Computed values

PET-OMAD-S (machine-learned potential) run on Sc5InN6 (space group P-3m1) finished: cell volume V (12 atoms) = 136.6 Å³
HSE06 hybrid DFT run on La1 O8 Y3 (space group Cm) finished: cell volume V (24 atoms) = 321.2 Å³, volume per atom = 13.38 Å³
GGA-PBE run on Lu1 O4 Ta1 (space group Cmcm) finished: cell volume V = 387.8 Å³, number of formula units Z = 4
r2SCAN meta-GGA run on Hf15 Zr1 (space group P-6m2) finished: cell volume V = 359.0 Å³, number of formula units Z = 1
PET-OMat-S (machine-learned potential) run on Ca2BeN2 (space group I4/mmm) finished: cell volume V = 146.9 Å³, number of atoms in the cell = 10, volume per atom = 14.69 Å³
vdW-DF-cx run on Ge1 Pd1 Si1 (space group I4mm) finished: cell volume V (Z = 2) = 94.96 Å³
r²SCAN+rVV10 run on Hg2 In1 Li1 S4 (space group Pmn21) finished: cell volume V (16 atoms) = 383.5 Å³
r²SCAN+rVV10 run on Mg1 O4 Sn3 (space group P4mm) finished: cell volume V = 139.0 Å³, number of formula units Z = 1
r2SCAN meta-GGA run on Zr4Si3Sb5 (space group P-4m2) finished: cell volume V (12 atoms) = 255.7 Å³
r2SCAN meta-GGA run on Ge4 Mo1 Ta1 Ti4 Zr2 (space group I4mm) finished: cell volume V = 404.6 Å³, number of formula units Z = 2
GGA-PBEsol run on vacancy-ordered double perovskite Rb2SnBr6 (space group Fm-3m) finished: cell volume V = 1205 Å³, number of formula units Z = 4
GGA-PBEsol run on Cu3 Mn1 (space group Pmmm) finished: cell volume V (Z = 1) = 47.09 Å³